Computed values

Compound & Symmetry & System & Theory & Remark & Result \\
\hline
CsTi2W5Si14N28 & Pm & - & DFT (r2SCAN) & - & Young's modulus 114 GPa \\
Ni2Ir & #164 & - & DFT (r2SCAN) & - & states at the Fermi level per eV per atom of its element (Ni 3d) 1.08; states at the Fermi level per eV per atom of its element (Ir 5d) 0.87 \\
ZnSe(110) with a CuBr(110) overlayer & - & - & r2SCAN+rVV10 with dielectric-dependent hybrid r2SCAN band edges & not checked against measurements & valence offset (film less substrate) 0.34 eV; conduction offset (film less substrate) 0.27 eV \\
Cu6Zn2Sn & #12 & - & DFT (r2SCAN) & - & interband ε2 (0.5 eV) 61; interband ε2 (0.75 eV) 26; interband ε2 (1 eV) 29; interband ε2 (1.25 eV) 23; interband ε2 (1.5 eV) 18; interband ε2 (2 eV) 14 \\
TlHoTe2 & #166 & at 300 K & r2SCAN+rVV10 & - & lattice thermal conductivity 1.3 W/(m K); isotopically pure lattice thermal conductivity 1.3 W/(m K); lattice thermal conductivity in 100 nm grains 1.0 W/(m K); lattice thermal diffusivity 1.1 mm²/s; isochoric heat capacity 1.21 MJ/(m³ K); heat capacity weighted anharmonic linewidth percent of frequency 3.1 \\
Ta4VGe3 & #140 & - & DFT (r2SCAN) & - & bulk modulus 202 GPa \\
Na2SnSe3 & #14 & - & r2SCAN+rVV10 & - & electrons per atom (filled shells, Sn 5s) 1.2; band centre from the valence band top (filled shells, Sn 5s) -7.74 eV; electrons per atom (filled shells, Sn 5p) 2.1; electrons per atom (filled shells, Se 4p) 4.8; band centre from the valence band top (filled shells, Se 4p) -1.56 eV \\
ZnGa2TiO6 & Cm & - & DFT (r2SCAN) & - & calculated least direct gap 2.61 eV \\
MgHg2Se3 & #9 & - & hybrid DFT (HSE06) & - & volume 28.4 Å³ per atom \\
Zn6TeS4Se & #8 & - & DFT (r2SCAN) & - & static dielectric constant 9.1 \\
MgYAuCu (110) & #216 & 9.5 Å film & DFT (r2SCAN) & - & mean distance to the nearest neighbour 2.780 Å; distance between the film's outermost nuclei 7.495 Å; shortest distance between two atoms 2.741 Å \\
Mo3Co4Sn2 & #164 & +3.38% shear strain between [1-100] and [0001] & r2SCAN+rVV10 & - & density of states within about 0.2 eV of the Fermi level 0.569 states/eV per atom; spin polarisation near the Fermi level 26.47 %; largest spin moment on one atom 1.674 μB \\
WPt2Au & #123 & - & DFT (r2SCAN) & - & electrons per atom (filled shells, W 5d) 4.9; band centre from the Fermi level (filled shells, W 5d) -3.50 eV; electrons per atom (filled shells, Pt 5d) 8.9; band centre from the Fermi level (filled shells, Pt 5d) -3.89 eV; electrons per atom (filled shells, Au 5d) 9.7; band centre from the Fermi level (filled shells, Au 5d) -4.18 eV \\
ScZrN2 & #164 & - & isotropic Eliashberg theory in r2SCAN & - & superconducting temperature by isotropic Eliashberg theory 6.5 K \\
CeOs4P12 & #204 & - & DFT (r2SCAN) & - & electron density of states mass 12 m_e; effective density of conduction states at 300 K 1.1e+21 per cm³; distance to the next conduction band of its spin 0.00 eV; hole mass 0.32 m_e; hole density of states mass 0.30 m_e; effective density of valence states at 300 K 4.1e+18 per cm³ \\
BaRhPt2Ga4 & #166 & - & DFT (r2SCAN) & - & states at Fermi level with spin-orbit coupling 0.56 per eV per atom \\
Ti4Mo2Si3C3 & #15 & - & DFT (r2SCAN) & - & field gradient Vzz (Mo) -3.10 ×10²¹ V/m²; field gradient's asymmetry (Mo) 0.22; quadrupole coupling size (Mo) 1.65 MHz; highest NQR line (Mo) 0.491 MHz \\
Co2TaAl & #123 & - & DFT (r2SCAN) & - & mean interband ε2 from 800 to 2500 nm 17 \\
CsRhIrSb2 & I-4m2 & - & r2SCAN+rVV10 & - & resistivity times mean free path along worst axis 107 ×10⁻¹⁶ Ω m² \\
K6PaO6 & #148 & - & r2SCAN shifted to the HSE06 gap & - & calculated onset above band gap 0.04 eV; onset of direct absorption at 10 per μm 1.08 eV; efficiency of an ideal solar cell 0.5 μm thick by direct absorption 14.3 % \\
Ta3NbC4 & #65 & - & DFT (r2SCAN) & - & bulk modulus 333 GPa \\
MgNbVO2F8 & #8 & - & HSE06+D3(BJ) & - & calculated band gap 4.79 eV \\
V3Se4 & #2 & +2.25% uniaxial strain along [100], other dimensions held & HSE12s & - & magnetic moment 0.00 μB per atom \\
C18H16N2S2 & #2 & - & r2SCAN+rVV10 & - & mean Bader charge (C) 0.02 e; mean Bader charge (H) 0.05 e; mean Bader charge (N) -0.68 e; mean Bader charge (S) 0.09 e \\